Computed values

Crystal, Symmetry, Theory, Remark, Density of states within about 0.4 eV of the Fermi energy [states/eV per atom], Largest local spin magnetic moment μ_spin [μ_B]
MnIr3, "P4/mmm, tetragonal", WC, not the ground state, 0.997, 2.264